Task: estimate the r2SCAN result for Heusler VFe2Ga.
Answer: unit-cell volume 181.6 Å³ and number of atoms in the cell 16